Calculated properties

Ti₂Pt₂Cu₂InAl (P4̄m2)
functional: rMS-RPBEl
volume of the conventional unit cell: 120.7 Å³
number of formula units Z: 1
volume per atom: 15.09 Å³

CaLaFeSnO6 (Pc)
functional: r2SCAN+U
unit cell volume (20 atoms): 248.6 Å³

BaLa2Ag3 (P4/mmm)
functional: DFT (r2SCAN)
volume of the conventional unit cell (6 atoms): 178.0 Å³

GeTeSe (P3m1)
functional: DFT-PBEsol
unit cell volume: 70.84 Å³
number of formula units Z: 1

Fe₃Ta₂S₈ (Pbam)
functional: DFT (r2SCAN)
volume of the unit cell: 501.8 Å³
number of formula units Z: 2

TaAu₃ (P6̄m2)
functional: PBEsol+SOC
unit cell volume: 68.22 Å³
number of atoms in the cell: 4

ScZn₂SbO₆ (Fm3̄m)
functional: MACE-MPA-0 (machine-learned potential)
unit cell volume (40 atoms): 504.1 Å³

gamma-TiAl (P4/mmm)
functional: DFT-PBEsol
volume of the unit cell (Z = 1): 31.59 Å³

ceria (CeO₂) (Fm3̄m)
functional: LAK
unit cell volume (12 atoms): 165.7 Å³

FeNbO₄ (C2/m)
functional: r2SCAN+U
volume of the conventional unit cell: 307.4 Å³
number of atoms in the cell: 24

ordered InAs₀.₅P₀.₅ (P4̄m2)
functional: GFN1-xTB (tight binding)
conventional cell volume (4 atoms): 109.0 Å³

K2SrNpSe4 (P2/m)
functional: r2SCAN+rVV10
cell volume V: 245.8 Å³
number of formula units Z: 1
volume per atom: 30.72 Å³

SnCd₃Zn₃Se₇ (R3m)
functional: DFT-PBEsol
volume of the unit cell (hexagonal axes): 1108 Å³
number of atoms in the cell: 42

β-Nb₂C
functional: optB88-vdW
unit cell volume (Z = 3): 128.5 Å³

HfGaIr2 (Fm-3m)
functional: HSE03
volume of the conventional unit cell: 251.3 Å³
number of formula units Z: 4
volume per atom: 15.70 Å³

MoTi4N5 (I4/mmm)
functional: DFT-PBEsol
unit cell volume (Z = 2): 188.1 Å³
volume per atom: 9.406 Å³

AlBiS₂ (P2/c)
functional: DFT-PBEsol
unit cell volume (8 atoms): 172.4 Å³

MgBePb₂As₄ (I4̄)
functional: SOGGA11
unit-cell volume (16 atoms): 415.2 Å³
volume per atom: 25.95 Å³

C₅H₄N₂O₃S₂ (P1̄)
functional: r2SCAN+D3(BJ)
unit cell volume (Z = 2): 345.2 Å³

Ba2HfZrO6 (Fm-3m)
functional: hybrid DFT (HSE06)
volume of the conventional unit cell: 586.0 Å³
number of formula units Z: 4
volume per atom: 14.65 Å³

Cd2STe (Cm)
functional: DFT-PBE
unit cell volume: 204.8 Å³
number of formula units Z: 2

fcc Ir (Fm3̄m)
functional: DFT (LDA)
unit cell volume: 55.08 Å³
number of atoms in the cell: 4
volume per atom: 13.77 Å³

InGa3Sb4 (Amm2)
functional: PET-OMAD-S+D3(BJ) (machine-learned potential)
unit cell volume: 463.0 Å³
number of formula units Z: 2

Zn₂GeSe₄ (I4̄)
functional: r2SCAN+rVV10
conventional cell volume (14 atoms): 327.6 Å³
volume per atom: 23.40 Å³

YCu₃O₆ (C2/m)
functional: DFT (r2SCAN)
unit-cell volume (Z = 2): 256.8 Å³

SrZn₂N₂ (P3̄m1)
functional: DFT (r2SCAN)
unit cell volume (Z = 1): 67.05 Å³
volume per atom: 13.41 Å³

Nb₂MoAl (Fm3̄m)
functional: PET-OMat-S (machine-learned potential)
cell volume V (Z = 4): 271.8 Å³
volume per atom: 16.99 Å³

Ti₂Mo₂CN₃ (Imm2)
functional: PET-OMat-S (machine-learned potential)
cell volume (Z = 2): 159.5 Å³

KNaZnO₂ (C2/c)
functional: DFT-PBEsol
cell volume: 298.8 Å³
number of atoms in the cell: 20
volume per atom: 14.94 Å³

SnCdSe₂ (R3̄m)
functional: MACE-MPA-0 (machine-learned potential)
unit cell volume (hexagonal axes): 309.4 Å³
number of formula units Z: 3

V₆O₂N (P3̄1m)
functional: DFT (r2SCAN)
cell volume V: 94.41 Å³
number of atoms in the cell: 9
volume per atom: 10.49 Å³

GaSc5N6 (P-6m2)
functional: DFT-PBEsol
cell volume (12 atoms): 153.5 Å³